{"formula": "ZnTiO3", "sg": "Pna21", "xc": "MACE-MPA-0 (machine-learned potential)", "unit cell volume [Å³]": 207.8, "number of atoms in the cell": 20, "volume per atom [Å³]": 10.39}
{"formula": "MgCdSn2P2As2", "sg": "No. 1", "xc": "hybrid DFT (HSE06)", "unit cell volume [Å³]": 212.5, "number of formula units Z": 1}
{"formula": "NbMoMn3P5", "sg": "No. 11", "xc": "r2SCAN+rVV10", "unit cell volume (40 atoms) [Å³]": 578.8}
{"formula": "Y4BSeS2", "sg": "No. 65", "xc": "DFT (r2SCAN)", "unit cell volume (16 atoms) [Å³]": 345.7}